According to r2SCAN meta-GGA, KSeO3F (P-3m1) has an effective mass of electrons of 0.80 m_0.

At the vdW-DF-C09 level, K2MgGeO4 (I-4) shows an effective mass of electrons of 0.41 m_0.

According to r2SCAN+rVV10, C13H14BrNO4 (C2) has an effective mass of electrons of 49.00 m_0.

According to r2SCAN+rVV10, C8H6N2O3 (P21/c) has an effective mass of electrons of 21.00 m_0.